crystal  space group  theory  result
Hf5Te4  I4/m, No. 87  PBEsol  cell volume 419.3 Å³; number of atoms in the cell 18
gamma-GaSe  R3m  PET-OMat-S+D3(BJ) (machine-learned potential)  volume of the conventional unit cell (hexagonal axes) 293.7 Å³; number of formula units Z 6
SiOCl2  P-1  r2SCAN+rVV10  cell volume (Z = 4) 356.3 Å³
Ba2BiSnTe5  Cmc21, No. 36  r2SCAN+rVV10  volume of the unit cell (Z = 4) 1341 Å³